First-principles data

## film of calcium monosilicide on silicon(001), with Ge segregation
r2SCAN with HSE06 band edges results
remark: this method failed its lab check
E<sub>c</sub> − E<sub>F</sub> at the interface: 0.54 eV
E<sub>F</sub> − E<sub>v</sub> at the interface: 0.58 eV